[r2SCAN] ErPt₂Si (space group Pnma): resistivity times mean free path along worst axis = 37.5 ×10⁻¹⁶ Ω m²
[r2SCAN] Y3CuAl3Ge2 (space group P-62m): resistivity times mean free path along worst axis = 27.6 ×10⁻¹⁶ Ω m²
[r2SCAN] Fe₄Ni₅Pt₃ (space group P1̄): resistivity times mean free path along worst axis = 14.0 ×10⁻¹⁶ Ω m², spin polarisation of current = 72 %
[r2SCAN] Ti5SiSb3 (space group P63/mcm): resistivity times mean free path along worst axis = 36.4 ×10⁻¹⁶ Ω m²